monoclinic Ca₅Co₂Sc₂O₁₂ [C2]; r2SCAN+U; Curie Weiss temperature -2.2 K
monoclinic C₅H₁₁GdO₈ [P2₁/m]; r2SCAN+rVV10; Curie Weiss temperature -0.42 K
monoclinic Li₄PdSbO₆ [C2]; DFT (r2SCAN); Curie Weiss temperature -15 K
triclinic In₂CrF₆ [P-1]; r2SCAN+U; Curie Weiss temperature -2.7 K
tetragonal ordered GdOBr₀.₅Cl₀.₅ [P4mm]; r2SCAN+rVV10; Curie Weiss temperature -23 K
rhombohedral NiCr₃O₆ [R3]; r2SCAN+U; Curie Weiss temperature 96 K
hexagonal TiNiIn [P-62m]; DFT (r2SCAN); Curie Weiss temperature 105 K
monoclinic FeZrBr₆ [C2/c]; r2SCAN+U+rVV10; Curie Weiss temperature -4.6 K
rhombohedral K₂MnSn₃O₈ [R3m]; r2SCAN+U; Curie Weiss temperature -10 K
monoclinic CrSn(SO₄)₂ [C2/m]; r2SCAN+U; Curie Weiss temperature -10 K
triclinic PbRuF₆ [P-1]; DFT (r2SCAN); Curie Weiss temperature 3.0 K
tetragonal CrZrNbO₆ [P4₂nm]; r2SCAN+U; Curie Weiss temperature -8.8 K
orthorhombic Zr₂CoN [Cmcm]; DFT (r2SCAN); Curie Weiss temperature 300 K
triclinic LiTiO₂ [P-1]; r2SCAN+U; Curie Weiss temperature -38 K
D8₈ Mn₅Si₃; DFT (r2SCAN); Curie Weiss temperature 1120 K; vs observed: Curie-Weiss temperature -9.1 K (hexagonal)
trigonal NaAgTcCl₆ [P-31c]; DFT (r2SCAN); Curie Weiss temperature -22 K
monoclinic Ce₄FeO₁₀ [P2/c]; DFT (r2SCAN); Curie Weiss temperature -408 K; magnon bandwidth 88 meV; fastest magnon speed 35 km/s
tetragonal Co₂HfGa [P4/mmm]; DFT (r2SCAN); Curie Weiss temperature 314 K; vs observed: Co2HfGa (L2_1, Fm-3m): Curie-Weiss temperature 188 K
ScV2 [I4/mmm]; DFT (r2SCAN) (remark: With all its spins parallel, the crystal lies 34 meV per spin above this order in r2SCAN, which is far less than in the model. So its spins don't follow the model, and none of these values can be relied on); Curie Weiss temperature -1760 K
monoclinic Cs₄CoCl₆ [Cc]; r2SCAN+U+rVV10; Curie Weiss temperature -3.0 K
orthorhombic La₆Sn₂Ge [Amm2]; DFT (r2SCAN); Curie Weiss temperature 41 K
monoclinic Gd₄Si₃S₁₂ [P2₁/c]; DFT (r2SCAN); Curie Weiss temperature 0.17 K
cubic Ra₂CeReO₆ [Fm-3m]; DFT (r2SCAN); Curie Weiss temperature -161 K
ZnCoSnF6 [P312]; r2SCAN+U; Curie Weiss temperature -2.1 K